Calculated properties

compound; space group; functional; remark; result
AlInGa4P4Sb2; #1; PET-OMAD-S (machine-learned potential); -; "unit-cell volume 281.5 Å³; number of atoms in the cell 12; volume per atom 23.46 Å³"
V6MoFe; #123; PET-OMat-S (machine-learned potential); -; "unit-cell volume 105.8 Å³; number of atoms in the cell 8"
PbSbS2Br; C2/m; SevenNet-l3i5 (machine-learned potential); -; "unit cell volume 592.3 Å³; number of formula units Z 4"
BaCeO2F2; #160; SevenNet-l3i5 (machine-learned potential); -; "unit-cell volume (hexagonal axes) 305.5 Å³; number of atoms in the cell 18"
LuMnOTe2; C2/m; PBEsol; -; cell volume (Z = 4) 407.3 Å³
TiNbAl2; I-4m2; PBEsol; -; "volume of the conventional unit cell 129.5 Å³; number of formula units Z 2"
CsYNi4As4; C2/m; LDA; -; "volume of the conventional unit cell 381.2 Å³; number of formula units Z 2"
Ni3Pt; #63; r2SCAN; -; "unit-cell volume 191.5 Å³; number of formula units Z 4"
TaTiW6; P4/mmm; r2SCAN; -; conventional cell volume (Z = 1) 128.2 Å³
Zr4C2SSe; #187; vdW-DF2; -; "volume of the conventional unit cell 137.1 Å³; number of atoms in the cell 8"
Hf2VIn; #123; N12; -; "cell volume 76.94 Å³; number of atoms in the cell 4"
Zr4Co3Ru; #47; r2SCAN; -; "unit cell volume 134.0 Å³; number of atoms in the cell 8; volume per atom 16.75 Å³"
BaBe2PAs; #107; HSE06; -; cell volume V (Z = 2) 187.1 Å³
rubidium tetrathiomolybdate (Rb2MoS4); #62; r2SCAN+rVV10; -; "unit cell volume 826.6 Å³; number of formula units Z 4"
LuReOsSi2; I-4m2; r2SCAN; -; "volume of the unit cell 165.4 Å³; number of formula units Z 2"
ZrNiGa; P-62c; r2SCAN; -; volume of the unit cell (18 atoms) 279.7 Å³
ZnHf3V8O24; P-1; HSE06; -; "volume of the conventional unit cell (Z = 1) 488.2 Å³; volume per atom 13.56 Å³"
Cd31CmSbTe23S8; Cm; r2SCAN+rVV10; -; "conventional cell volume 4105 Å³; number of atoms in the cell 128; volume per atom 32.07 Å³"
GaBSb2; #187; rVV10; -; "unit cell volume 114.8 Å³; number of atoms in the cell 4"
CrB-type yttrium monosilicide; #63; r2SCAN; -; "volume of the unit cell 173.8 Å³; number of atoms in the cell 8; volume per atom 21.73 Å³"
K2AgInBi2; #72; r2SCAN; -; "unit-cell volume 806.6 Å³; number of atoms in the cell 24"
marcasite-type osmium diantimonide; -; PET-MAD-S 1.6 (machine-learned potential); -; "conventional cell volume 131.0 Å³; number of atoms in the cell 6"
TaMoRuCoRh4; #38; HSE06; -; "unit cell volume (16 atoms) 217.7 Å³; volume per atom 13.61 Å³"
lead metastannate (PbSnO3); #63; N12; -; unit-cell volume (20 atoms) 279.4 Å³
HgZnS2; #156; HSE06; -; "volume of the unit cell (8 atoms) 183.0 Å³; volume per atom 22.87 Å³"
DyMn2Ge2; #139; r2SCAN; doubtful; "conventional cell volume 185.7 Å³; number of atoms in the cell 10; volume per atom 18.57 Å³"
Tb3Co2Ge4; C2/m; r2SCAN; -; "unit cell volume 339.7 Å³; number of atoms in the cell 18"
Ta2PtAl3; #156; SevenNet-0 (machine-learned potential); doubtful: it relaxed to a cell whose proportions differ from the given one's by over 8%; cell volume (Z = 1) 102.2 Å³
Sr2SeI2; #166; r2SCAN+rVV10; -; "volume of the unit cell (hexagonal axes) 577.6 Å³; number of atoms in the cell 15"
MgFe5Rh6; #71; r2SCAN; -; "cell volume V 326.2 Å³; number of formula units Z 2; volume per atom 13.59 Å³"
AlGaNb2O8; #8; r2SCAN; -; "unit cell volume 290.6 Å³; number of atoms in the cell 24"
iridium ditelluride (IrTe2); #2; vdW-DF-cx; -; "unit cell volume (9 atoms) 215.5 Å³; volume per atom 23.94 Å³"